DFT results

When MgCs2H2F2 (I4/mmm) is calculated with HSE06, the volume of the unit cell (Z = 2) is 269.1 Å³. When rocksalt ThN is calculated with MACE-MPA-0 (machine-learned potential), the volume of the unit cell (Z = 4) is 139.5 Å³. When TaCs2NF4 (P4mm) is calculated with r2SCAN+rVV10, the volume of the unit cell (8 atoms) is 176.9 Å³ and the volume per atom is 22.11 Å³. When SnY3N (Pm-3m) is calculated with r²SCAN (remark: doubtful: two programs disagree under PBEsol), the volume of the unit cell (5 atoms) is 110.0 Å³ and the volume per atom is 21.99 Å³. When TiCaSi2O6 (C2/c) is calculated with r²SCAN, the volume of the unit cell (Z = 4) is 455.6 Å³ and the volume per atom is 11.39 Å³. We ran r2SCAN+rVV10+SOC on NaLiPbGeS4 (I-4) and found that its volume of the unit cell (16 atoms) is 347.9 Å³ and its volume per atom is 21.74 Å³. We ran r2SCAN+U on HfVO3 (R3c) and found that its volume of the unit cell (hexagonal axes, 30 atoms) is 351.3 Å³ and its volume per atom is 11.71 Å³. We ran r²SCAN on BaPdZnIn2 (P4/nmm) and found that its volume of the unit cell (10 atoms) is 252.1 Å³. We ran PBE on Ta3NdS6 (R32) and found that its volume of the unit cell (hexagonal axes, Z = 3) is 623.4 Å³ and its volume per atom is 20.78 Å³. We ran r²SCAN on NiCrSi (P-62m) and found that its volume of the unit cell (9 atoms) is 110.2 Å³. When VNbN2 (P6_3/mmc) is calculated with r²SCAN, the volume of the unit cell (8 atoms) is 79.36 Å³ and the volume per atom is 9.920 Å³. We ran LDA on In4NAsSb2 (R3m) and found that its volume of the unit cell (hexagonal axes) is 648.6 Å³ and its number of atoms in the cell is 24. We ran MACE-MPA-0 (machine-learned potential) on ZnCdO2 (P3m1) and found that its volume of the unit cell is 175.4 Å³ and its number of atoms in the cell is 12. When SmLiS2 (P6_3mc) is calculated with r²SCAN, the volume of the unit cell (Z = 2) is 174.2 Å³ and the volume per atom is 21.78 Å³. We ran MACE-MPA-0 (machine-learned potential) on InSbTeO6 (P312) and found that its volume of the unit cell (9 atoms) is 149.2 Å³. When NaGeN (R3m) is calculated with HSE06+D3, the volume of the unit cell (hexagonal axes) is 121.1 Å³ and the number of formula units Z is 3. We ran r2SCAN+rVV10 on TaTeS (P21/m) and found that its volume of the unit cell is 146.8 Å³ and its number of formula units Z is 2. We ran r²SCAN on MoNbSi3C5 (Cm) and found that its volume of the unit cell is 232.9 Å³, its number of atoms in the cell is 20 and its volume per atom is 11.64 Å³. We ran MACE-MPA-0 (machine-learned potential) on Cs2TeCl6 (Fm-3m) and found that its volume of the unit cell is 1295 Å³ and its number of formula units Z is 4. We ran r²SCAN on Au2BaSe2 (C2/m) and found that its volume of the unit cell (10 atoms) is 279.2 Å³. We ran PBEsol on Zr3TaSn2 (P-3m1) and found that its volume of the unit cell (6 atoms) is 123.9 Å³. We ran PET-OMAD-S (machine-learned potential) on Cd3S2Se (P-3m1) and found that its volume of the unit cell (6 atoms) is 123.5 Å³. We ran PBEsol on TaWCN (P-6) and found that its volume of the unit cell is 134.1 Å³, its number of formula units Z is 3 and its volume per atom is 11.18 Å³. When Zn2SeTe (P3m1) is calculated with Stillinger-Weber (force field), the volume of the unit cell is 102.6 Å³ and the number of formula units Z is 1. When NiPdFe (Imm2) is calculated with PBEsol, the volume of the unit cell is 73.38 Å³ and the number of atoms in the cell is 6. When Ba3C (Cmme) is calculated with PBEsol, the volume of the unit cell is 601.9 Å³ and the number of formula units Z is 4. When GaSr2SbO6 (P4/mmm) is calculated with MACE-MPA-0 (machine-learned potential), the volume of the unit cell is 128.9 Å³ and the number of formula units Z is 1. When Be2Y3LaO8 (P-1) is calculated with r²SCAN, the volume of the unit cell is 319.2 Å³ and the number of formula units Z is 2. We ran r²SCAN on Sr2HfO4 (Pbca) and found that its volume of the unit cell (Z = 4) is 425.9 Å³ and its volume per atom is 15.21 Å³. We ran r²SCAN on Mg3Rh (Pmmn) and found that its volume of the unit cell (Z = 2) is 138.7 Å³ and its volume per atom is 17.34 Å³. We ran r²SCAN on Pd9HfSb2 (P4/mmm) and found that its volume of the unit cell (12 atoms) is 193.2 Å³. We ran PBEsol on KMgBi (P4/nmm) and found that its volume of the unit cell (Z = 2) is 198.0 Å³.